We ran SevenNet-0 (machine-learned potential) on Mg7S3Te4 (space group R3m) and found that its enthalpy of formation is -1.07 eV/atom.
When CsGaSe3 (space group P2_1/c) is calculated with r²SCAN+rVV10, the enthalpy of formation is -0.94 eV/atom.
When Rh2CuZn8 (space group Immm) is calculated with r²SCAN, the enthalpy of formation is -0.23 eV/atom.
We ran r²SCAN on SrAl2Si2 (space group P-3m1) and found that its enthalpy of formation is -0.36 eV/atom.
When KV2O4(IO3)3 (space group Ima2) is calculated with DFT-LDA, the enthalpy of formation is -1.49 eV/atom.
We ran PET-OMAD-S (machine-learned potential) on ZrMoSe2Te2 (space group P-3m1) (remark: doubtful: it includes the strain energy of another functional's geometry) and found that its enthalpy of formation is -0.56 eV/atom.
When ThPtP (space group P-6m2) is calculated with r²SCAN, the enthalpy of formation is -1.49 eV/atom.
We ran HSE on BaSeCl (space group Immm) and found that its enthalpy of formation is -2.16 eV/atom.
We ran HSE on TiMo2TaSi4 (space group Pmm2) (remark: doubtful: it includes the strain energy of another functional's geometry) and found that its enthalpy of formation is -0.34 eV/atom.
When Cu2Mo2O5 (space group P-1) is calculated with r²SCAN, the enthalpy of formation is -1.56 eV/atom.
When Cd(VO)2(PO4)2 (space group P2_1/c) is calculated with r²SCAN+U, the enthalpy of formation is -2.39 eV/atom.
We ran r²SCAN on ordered Hf0.2Zr0.7Ti0.1Zn (space group I4mm) and found that its enthalpy of formation is -0.29 eV/atom.